At the r²SCAN level, ScZr₈Nb₇C₁₆ (#2) shows a volume of the conventional unit cell (Z = 1) of 388.8 Å³.
At the r²SCAN level, In₅NP₃As (#44) shows a volume of the conventional unit cell of 476.9 Å³ and a number of formula units Z of 2.
At the r²SCAN+rVV10 level, Na₄Ce₃PaTe₈ (#166) shows a volume of the conventional unit cell (hexagonal axes) of 1597 Å³ and a number of atoms in the cell of 48.
At the r²SCAN level, AuAl (#221) shows a volume of the conventional unit cell of 32.21 Å³, a number of formula units Z of 1 and a volume per atom of 16.11 Å³.
At the PBEsol level, Cd₃ZnSe₄ (#12) shows a volume of the conventional unit cell of 344.5 Å³ and a number of formula units Z of 2.
According to PET-OMat-S (machine-learned potential), Nb₃Ru₄Ti (#139) has a volume of the conventional unit cell of 252.3 Å³ and a number of formula units Z of 2.
According to PET-MAD-S 1.6 (machine-learned potential), Cs2KLa3Te6 (C2/m) has a volume of the conventional unit cell of 1012 Å³ and a number of formula units Z of 2.
At the r²SCAN+D3(BJ) level, LaSeAt (#166) shows a volume of the conventional unit cell (hexagonal axes) of 700.4 Å³, a number of formula units Z of 6 and a volume per atom of 38.91 Å³.